MgMoO4·H2O (space group P-1, #2), Al_Mg, in the growth that favours it most
functional: r2SCAN with HSE06 band edges
remark: further charges may be stable
formation energy (charge +1, Fermi level at VBM): -2.84 eV
formation energy (charge 0, Fermi level at VBM): 2.03 eV

Ba2Sr3As4 (space group P21/c), P on As's site, site 4e at 0.4 0.53 0.68, in the growth that favours it most
functional: r2SCAN+rVV10 with HSE06 band edges
remark: further charges may be stable
formation energy (charge +2, Fermi level at VBM): 0.27 eV
formation energy (charge 0, Fermi level at VBM): 0.05 eV

Mg2ZnSe2S (space group Cmc21), F on S's site, in the growth that favours it most
functional: r2SCAN with HSE06 band edges
formation energy (charge +1, Fermi level at VBM): -0.68 eV
formation energy (charge -1, Fermi level at VBM): 4.65 eV

m-LaNbO4, H_i, in the growth that favours it most
functional: r2SCAN with HSE06 band edges
formation energy (charge +1, Fermi level at VBM): -2.21 eV
formation energy (charge 0, Fermi level at VBM): 2.07 eV
formation energy (charge -1, Fermi level at VBM): 5.65 eV

MgNa2O12Si5 (space group P2/c, #13), Tb_Na, site 2f at 0.5 0.46 0.25, in the growth that favours it most
functional: r2SCAN with HSE06 band edges
remark: further charges may be stable
formation energy (charge +2, Fermi level at VBM): -6.76 eV
formation energy (charge +1, Fermi level at VBM): -0.94 eV
formation energy (charge 0, Fermi level at VBM): 4.68 eV

21R-CSi (space group R3m, #160), P_Si, site 3a at 0 0 0.62, in the growth that favours it most
functional: r2SCAN with HSE06 band edges
formation energy (charge +1, Fermi level at VBM): -1.38 eV
formation energy (charge 0, Fermi level at VBM): 1.29 eV

Ag2GeMgS4 (space group I-4, #82), N_S, in the growth that favours it most
functional: r2SCAN with HSE06 band edges
formation energy (charge +2, Fermi level at VBM): 3.45 eV
formation energy (charge +1, Fermi level at VBM): 3.78 eV
formation energy (charge 0, Fermi level at VBM): 3.20 eV
formation energy (charge -1, Fermi level at VBM): 4.12 eV

N3TaZn2 (space group Cmc2_1, #36), N_Zn, in equilibrium with the phases into which the crystal would decompose
functional: r2SCAN with HSE06 band edges
formation energy (charge +3, Fermi level at VBM): 2.63 eV
formation energy (charge +2, Fermi level at VBM): 3.56 eV
formation energy (charge +1, Fermi level at VBM): 4.25 eV
formation energy (charge 0, Fermi level at VBM): 6.08 eV
formation energy (charge -1, Fermi level at VBM): 7.67 eV
formation energy (charge -2, Fermi level at VBM): 10.15 eV

Cu2HfSe3 (space group C2/m), F on Se's site, site 4i at 0.42 0 0.65, in the growth that favours it most
functional: r2SCAN with HSE06 band edges
formation energy (charge +1, Fermi level at VBM): 1.00 eV
formation energy (charge 0, Fermi level at VBM): 2.21 eV

Ba4SeS3 (space group Cmmm), Pm on Ba's site, site 4g at 0.24 0 0, in the growth that favours it most
functional: r2SCAN+rVV10 with HSE06 band edges
remark: further charges may be stable
formation energy (charge +1, Fermi level at VBM): -2.47 eV
formation energy (charge 0, Fermi level at VBM): 0.49 eV

SbAs3Se6 (space group P21/m), As vacancy, site 2e at 0.59 0.25 0.63, in the growth that favours it most
functional: r2SCAN+rVV10 with HSE06 band edges
formation energy (charge +1, Fermi level at VBM): 0.30 eV
formation energy (charge -1, Fermi level at VBM): 1.16 eV
formation energy (charge -3, Fermi level at VBM): 1.58 eV

Sr3Al2P4 (space group C2/c), Co on Al's site, in the growth that favours it most
functional: r2SCAN with HSE06 band edges
formation energy (charge +3, Fermi level at VBM): 1.62 eV
formation energy (charge +2, Fermi level at VBM): 1.19 eV
formation energy (charge +1, Fermi level at VBM): 1.18 eV
formation energy (charge 0, Fermi level at VBM): 1.43 eV
formation energy (charge -1, Fermi level at VBM): 1.99 eV
formation energy (charge -2, Fermi level at VBM): 3.69 eV